crystal	symmetry	system	theory	remark	result	measured
YBiMg2O6	R3	-	r²SCAN	-	elastic tensor component C11 249 GPa; elastic tensor component C12 107 GPa; elastic tensor component C13 74.7 GPa; elastic tensor component C33 193 GPa; elastic tensor component C44 77.9 GPa; elastic tensor component C14 2.5 GPa	-
Sc4Ru2CuSn	R-3m	-	r²SCAN	-	absolute value of eQV_zz/h at the copper nucleus 3.68 MHz; max. NQR freq. (Cu) 1.84 MHz; tin electric field gradient (Vzz) 0.01 ×10²¹ V/m²	-
cubic AgMn2Se4 (silver manganese selenide)	Fd-3m	-	r²SCAN	-	E_form -0.60 eV per atom	-
monoclinic Sr3MoO6 (strontium molybdenum oxide)	P2_1/c	Cl_O, Wyckoff 4e, x = 0.18, y = 0.05, z = 0.28	r2SCAN with HSE06 band edges	-	number of unpaired electrons in the +1 charge state 0.00; number of unpaired electrons in the 0 charge state 1	-
triplite manganese(II) phosphate fluoride	-	-	r2SCAN+U	-	elastic tensor component C11 169 GPa; elastic tensor component C12 79.1 GPa; elastic tensor component C13 88.3 GPa; elastic tensor component C22 188 GPa; elastic tensor component C23 69.2 GPa; elastic tensor component C33 173 GPa	-
monoclinic Ti7Rh10Ga3 intermetallic	C2/m	-	r²SCAN	-	E_form -0.88 eV per atom	-
monoclinic C4H8N2O	P2_1/c	-	r2SCAN+rVV10	-	2p-projected electron count per N site in the occupied bands 3.5; mean energy of the filled nitrogen 2p states measured from the valence band edge -4.91 eV	-
tetragonal Pd3Cu2Ag intermetallic	P4/mmm	-	r²SCAN	-	Tc (μ* = 0.10) 0.00 K; Tc (μ* = 0.16) 0.00 K	-
cubic magnesium germanide	-	-	BEEF-vdW	-	unit-cell parameter a 6.438 angstrom	a = 6.38 Å (antifluorite, 298 K)
YbNi2Ge2	I4/mmm	-	r²SCAN	metallic, and in good metals electrons carry most of the heat	Pugh's ductility index (B/G) 2.38; speed of sound (longitudinal) 4.38 km s⁻¹; S-wave velocity VS 2.28 km s⁻¹; vm 2.55 km s⁻¹; Debye temperature (ΘD) 302 K; minimum lattice thermal conductivity κ_min 0.79 W/(m K)	-
cubic BeAlB (beryllium aluminum boride)	F-43m	-	HSE06 with spin-orbit coupling where it matters, over all directions	-	electron effective mass m* 0.26 m₀	-
Ba2CaUO6	C2/m	U vacancy	r2SCAN with HSE06 band edges	further charges may be stable	zero-phonon transition energy for hole capture by the q = -1 defect 2.07 eV; relaxation energy E_rel (hole capture, initial charge -1) 1.56 eV	-
tetragonal MgRhPt6 intermetallic	P4/mmm	-	r²SCAN	-	4d-projected electron count per Rh site in the occupied bands 8.2; DOS-weighted average of E − EF over occupied Rh 4d states -2.68 eV; 5d-projected electron count per Pt site in the occupied bands 9.0; DOS-weighted average of E − EF over occupied Pt 5d states -3.47 eV	-
monoclinic Al2SrGe2O8	C2/c	-	r²SCAN	-	2p-projected electron count per O site in the occupied bands 5.2; mean energy of the filled oxygen 2p states measured from the valence band edge -1.91 eV	-
orthorhombic Y3Au2Ga7 intermetallic	Cmmm	-	r²SCAN	-	hyperbolic bandwidth 0.00 eV; average interband ε₂ between 800 and 2500 nm 38	-
cubic Y4C3 (yttrium carbide)	I-43d	-	phonons at Γ and the response to a field (r2SCAN)	-	low-frequency dielectric constant used as input to AMSET 81.6; polar phonon effective energy ħω_eff 38 meV	-